Formula, Space group, Case, Theory, Remark, Result
tetragonal Ag2 Au1 Zr1, I-4m2, -, PET-OMAD-S (machine-learned potential), -, lowest Γ-point phonon frequency excluding acoustic modes (imaginary reported as negative) 103.3 cm⁻¹
Zr6Pt2P, P-62m, -, r2SCAN, -, bandwidth of hyperbolic dispersion 0.00 eV; mean imaginary dielectric constant ε₂ due to interband transitions at wavelengths of 800 to 2500 nm 54
SrVH2O, I4/mcm, -, r2SCAN + spin-orbit coupling, -, V orbital moment for magnetization along the c axis -0.020 μB; orbital moment μ_L of V for spins parallel to the a axis -0.023 μB
kieserite-type H2CoSO5, -, -, B3PW91, -, calculated largest energy gap near the Fermi level 4.551 eV; calculated highest occupied to lowest unoccupied eigenvalue gap 4.551 eV; largest single-site spin moment (m_max) 2.738 μB
hexagonal Ba1 Si3, P63/mmc, -, r2SCAN, -, plasma energy ħω_p 5.89 eV; rms band velocity at the Fermi level 9.16 ×10⁵ m/s; resistivity–mean free path product (ρλ) 14.8 ×10⁻¹⁶ Ω m²; lowest plasma frequency ω_p 2.73 eV; maximum plasma frequency 9.44 eV; ρλ product along the best axis 6.59 ×10⁻¹⁶ Ω m²
orthorhombic S1 Sc4 Se2 Si1, Pmmm, -, r2SCAN+rVV10, doubtful: it includes the strain energy of another functional's geometry, total-energy difference E − E(ordered I4/mmm) 15.50 meV per atom
"glassy O-Sn (33.3 at.% Sn, balance O)", -, "P at the Sn position, average over sites, Fermi level at the valence-band edge, elemental reservoirs: black phosphorus and grey tin", r2SCAN, the same calculation in HSE06 failed its lab check; a learned potential made the glass; only 2 of 6 sites gave a value, E_f (q = -1) 1.52 eV
triclinic Ni1 O10 Se2 V2, P-1, -, r2SCAN+U, -, K_0 70 GPa
Ba2PaIrS6, Fm-3m, -, r2SCAN shifted to the HSE06 gap, -, direct contribution to the absorption coefficient at 589 nm 0.00 per μm; ideal solar cell efficiency for a 0.5 μm thick absorber with direct absorption only 14.2 %
LiPbLaCl6, P-31c, -, r2SCAN+rVV10, -, number of 3p electrons per chlorine atom in filled states 5.5; normalized first moment of the occupied Cl 3p projected density of states about the VBM -1.71 eV
trigonal Br7 Ce3 I1, P3m1, -, r2SCAN+rVV10, -, calculated SOC-corrected band gap 0.00 eV
Fe3ZnAl4, P4/mmm, -, r2SCAN, -, net magnetic moment μ 0.36 μ_B/atom